First-principles data

| crystal | symmetry | functional | remark | result |
|---|---|---|---|---|
| Ag1 Au1 Pt8 | P2/m | EAM (force field) | - | volume of the unit cell (10 atoms) 153.4 Å³; volume per atom 15.34 Å³ |
| Hf4 In1 | Immm | PET-OMAD-S (machine-learned potential) | - | volume of the unit cell 215.3 Å³; number of atoms in the cell 10; volume per atom 21.53 Å³ |
| Ba3 Bi2 | Pnma | r²SCAN+rVV10 | - | volume of the unit cell (Z = 4) 908.0 Å³ |
| Al1 Fe1 Zr1 | Amm2 | r2SCAN | - | volume of the unit cell (24 atoms) 387.8 Å³ |
| BaPbTi2O6 | Pmm2 | MACE-MPA-0 (machine-learned potential) | - | volume of the unit cell 140.8 Å³; number of atoms in the cell 10 |
| MoCo2 | Fd-3m | LDA | doubtful | volume of the unit cell (Z = 8) 272.4 Å³ |
| Cl6 Ge1 Rb1 V1 | P312 | r2SCAN | - | volume of the unit cell 268.7 Å³; number of atoms in the cell 9 |
| Si1 Zn2 | Fm-3m | LDA | - | volume of the unit cell 191.3 Å³; number of atoms in the cell 12 |
| Cs2 Mg1 Se4 Sn1 | I-42m | r2SCAN | - | volume of the unit cell (Z = 2) 537.4 Å³; volume per atom 33.59 Å³ |
| Ge1 Si6 Sn1 | P-42m | LDA | - | volume of the unit cell 172.2 Å³; number of formula units Z 1 |
| La2 N3 O1 Y2 | Pm | BEEF-vdW | - | volume of the unit cell (8 atoms) 131.3 Å³; volume per atom 16.41 Å³ |
| Cu3 Sn1 | P63/mmc | LDA | - | volume of the unit cell 108.0 Å³; number of formula units Z 2 |